Computed values

| Formula | Symmetry | Method | Modulus of rigidity (G) [GPa] | Young's modulus [GPa] |
|---|---|---|---|---|
| AlIr₂O₆ | P321, trigonal | r²SCAN | 129 | 332 |